Simulation summary

| Formula | Space group | Method | Electron MFP at 300 K (r²SCAN, incl. SOC correction if any) [nm] | Phonon-limited electrical resistivity at 300 K [uOhm cm] | ρ(300 K) for 8 nm × 8 nm wire (r2SCAN, SOC-corrected where applicable) [uOhm cm] | Electron Drude lifetime τD at T = 300 K from r2SCAN, with spin–orbit correction if any [fs] | Resistivity anisotropy ρ_max/ρ_min (r2SCAN, with any spin-orbit correction) | Phonon-limited resistivity at 300 K along the most conductive direction (r2SCAN, with any spin-orbit correction) [uOhm cm] |
|---|---|---|---|---|---|---|---|---|
| SrTa7O9 | P4/mmm, no. 123 | the Boltzmann equation for a metal (on r2SCAN's electron-phonon coupling, with PBEsol's spin-orbit correction) | 7.1 | 47.25 | 58.4 | 13.4 | 8.48 | 33.36 |